an optimally tuned hybrid (PBE-based, with a spin-orbit correction) predicts that hexagonal Tl2ThF6 in No. 189 has a theoretical excess of the least direct gap over the band gap, by the optimally tuned hybrid of 0.00 eV.

an optimally tuned hybrid (PBE-based, with a spin-orbit correction) gives KAlTe2 in I-42d a theoretical excess of the least direct gap over the band gap, by the optimally tuned hybrid of 0.00 eV.

an optimally tuned hybrid (PBE-based, with a spin-orbit correction) predicts that monoclinic Sr2(ClO4)4·5H2O in No. 5 has a theoretical excess of the least direct gap over the band gap, by the optimally tuned hybrid of 0.04 eV.

an optimally tuned hybrid (PBE-based, with a spin-orbit correction) gives α-GaGeTe a theoretical excess of the least direct gap over the band gap, by the optimally tuned hybrid of 0.00 eV.

an optimally tuned hybrid (PBE-based, with a spin-orbit correction) gives tetragonal Mg3ZnO4 in No. 139 a theoretical excess of the least direct gap over the band gap, by the optimally tuned hybrid of 1.03 eV.

an optimally tuned hybrid (PBE-based, with a spin-orbit correction) predicts that orthorhombic BiHg2F5 in No. 26 has a theoretical excess of the least direct gap over the band gap, by the optimally tuned hybrid of 0.02 eV.

an optimally tuned hybrid (PBE-based, with a spin-orbit correction) gives orthorhombic RaHgTeS in No. 36 a theoretical excess of the least direct gap over the band gap, by the optimally tuned hybrid of 0.00 eV.

an optimally tuned hybrid (PBE-based, with a spin-orbit correction) gives trigonal K4Hf5O12 in No. 164 a theoretical excess of the least direct gap over the band gap, by the optimally tuned hybrid of 0.00 eV.

an optimally tuned hybrid (PBE-based, with a spin-orbit correction) predicts that rhombohedral Ca2ZrTiO6 in No. 146 has a theoretical excess of the least direct gap over the band gap, by the optimally tuned hybrid of 0.08 eV.